Computed values

Q: What does DFT (PBEsol) give for BaPbPI in Pmm2?
A: The volume of the unit cell (4 atoms) is 182.1 Å³ and the volume per atom is 45.53 Å³.

Task: estimate the DFT (PBEsol) result for TiNbNi4 in F-43m.
Answer: cell volume V 295.0 Å³ and number of atoms in the cell 24

Q: What does r2SCAN meta-GGA give for WMo2MnC2 in Pc?
A: The conventional cell volume is 144.7 Å³, the number of formula units Z is 2 and the volume per atom is 12.06 Å³.

Task: estimate the MEAM (force field) result for MnFe5 in P2/m.
Answer: unit cell volume 70.87 Å³, number of formula units Z 1 and volume per atom 11.81 Å³

Task: estimate the MS2 result for NbSF2 in P4/mmm.
Answer: unit-cell volume 77.65 Å³ and number of formula units Z 1

Q: What does DFT-LDA give for ZrS2 in Fd-3m?
A: The volume of the conventional unit cell is 1058 Å³ and the number of formula units Z is 16.

Task: estimate the DFT-LDA result for 2H-WS2 in P63/mmc.
Answer: unit cell volume 102.5 Å³ and number of atoms in the cell 6

Q: What does r²SCAN+rVV10 give for MgHgZn2Te4 in I-42m?
A: The cell volume V (16 atoms) is 495.2 Å³ and the volume per atom is 30.95 Å³.